DFT results

We ran r²SCAN+U on Ra2DyCu2CoO7 (space group Pmmm) and found that its conventional cell volume is 181.9 Å³, its number of formula units Z is 1 and its volume per atom is 13.99 Å³.

When Ti2InP (space group P-6m2) is calculated with DFT-r2SCAN, the unit-cell volume is 73.64 Å³, the number of atoms in the cell is 4 and the volume per atom is 18.41 Å³.

We ran DFT-PBEsol on BeSnPAs (space group I212121) and found that its unit cell volume is 331.4 Å³ and its number of formula units Z is 4.

We ran DFT-HSE06 on CaMg2Al2Se6 (space group P1) and found that its cell volume V is 310.7 Å³ and its number of atoms in the cell is 11.

When ZnCd3Se2STe (space group Pm) is calculated with PET-MAD-S 1.6 (machine-learned potential), the unit cell volume is 221.5 Å³ and the number of formula units Z is 1.

We ran MACE-MPA-0 (machine-learned potential) on Sr3SeTe2 (space group C2/m) and found that its unit cell volume is 427.8 Å³ and its number of formula units Z is 2.

We ran DFT-PBE on delafossite LaCuO2 (space group R-3m) and found that its unit cell volume (hexagonal axes, 12 atoms) is 220.4 Å³.

When Sc11Pd4Au9 (space group Cmmm) is calculated with DFT-r2SCAN, the unit cell volume (Z = 2) is 901.0 Å³.

We ran MACE-MPA-0 (machine-learned potential) on TiMoN2 (space group Cc) and found that its volume of the conventional unit cell (Z = 8) is 317.7 Å³.

When Mn3Co3B2 (space group Amm2) is calculated with DFT-r2SCAN, the unit cell volume (16 atoms) is 161.8 Å³ and the volume per atom is 10.11 Å³.

When Fe3Ag (space group Pm-3m) is calculated with DFT-PBE, the unit-cell volume is 53.91 Å³, the number of formula units Z is 1 and the volume per atom is 13.48 Å³.

We ran SevenNet-l3i5 (machine-learned potential) on WNb5C6 (space group P-6m2) and found that its unit-cell volume (12 atoms) is 138.8 Å³ and its volume per atom is 11.57 Å³.

We ran DFT-HSE06 on La2CoNiSe6 (space group R-3) and found that its conventional cell volume (hexagonal axes, Z = 3) is 640.4 Å³.

When Rb3TlRu2O8 (space group P-3m1) is calculated with DFT-r2SCAN, the volume of the unit cell (Z = 1) is 278.0 Å³.

We ran PET-OMAD-S (machine-learned potential) on PbSi3C3Sn (space group Pm) and found that its volume of the conventional unit cell is 249.9 Å³ and its number of atoms in the cell is 16.

We ran DFT-PBEsol on Bi4S3O4 (space group Amm2) and found that its unit cell volume is 402.7 Å³, its number of formula units Z is 2 and its volume per atom is 18.31 Å³.